{"compound": "Fe3IrPd12", "space_group": "P4/mmm", "method": "r²SCAN", "distance to the convex hull [meV per atom]": 70, "cohesive energy [eV per atom]": 4.46, "DOS at EF [per eV per atom]": 0.69, "γ_bare [mJ/(mol K²)]": 25.9, "density ρ [g/cm³]": 11.71, "energy of formation including the spin-orbit interaction [eV per atom]": -0.074}
{"compound": "Ru2AuAl3", "space_group": "Cmmm", "method": "PBEsol+DMFT", "Sommerfeld coefficient γ [mJ/(mol K²)]": 2.730}
{"compound": "La3Ru2Zn9", "space_group": "Immm, No. 71", "method": "r²SCAN", "distance to the convex hull [meV per atom]": 52, "cohesive energy [eV per atom]": 2.99, "DOS at EF [per eV per atom]": 0.61, "γ_bare [mJ/(mol K²)]": 20.0, "density ρ [g/cm³]": 7.61}
{"compound": "La4GeSb2", "space_group": "I-42d, No. 122", "method": "r2SCAN+rVV10", "distance to the convex hull [meV per atom]": 7, "cohesive energy [eV per atom]": 5.01, "DOS at EF [per eV per atom]": 0.93, "γ_bare [mJ/(mol K²)]": 15.26, "density ρ [g/cm³]": 6.58, "energy of formation including the spin-orbit interaction [eV per atom]": -1.218}
{"compound": "Co46Fe29B20Ta5 metallic glass", "method": "r²SCAN", "remark": "a learned potential made the glass", "S_vib at T = 300 K [k_B per atom]": 3.08, "E_ZPE [meV per atom]": 47.5}
{"compound": "YTaN2", "space_group": "Pnma, No. 62", "method": "r²SCAN", "distance to the convex hull [meV per atom]": 26, "cohesive energy [eV per atom]": 7.05, "DOS at EF [per eV per atom]": 0.10, "γ_bare [mJ/(mol K²)]": 0.96, "density ρ [g/cm³]": 9.86, "energy of formation including the spin-orbit interaction [eV per atom]": -1.630}
{"compound": "ZnSiAsP", "space_group": "I212121, No. 24", "method": "r²SCAN", "S_vib(50 K) [J/(mol K)]": 8.8, "S_vib(100 K) [J/(mol K)]": 30.4, "S_vib(200 K) [J/(mol K)]": 72.0, "S_vib(298 K) [J/(mol K)]": 104.4, "S_vib(600 K) [J/(mol K)]": 168.8, "S_vib(1000 K) [J/(mol K)]": 218.8}
{"compound": "YAu2InGa", "space_group": "P4/nmm, No. 129", "method": "r²SCAN", "distance to the convex hull [meV per atom]": 36, "cohesive energy [eV per atom]": 3.88, "DOS at EF [per eV per atom]": 0.45, "γ_bare [mJ/(mol K²)]": 5.30, "density ρ [g/cm³]": 10.51, "energy of formation including the spin-orbit interaction [eV per atom]": -0.667}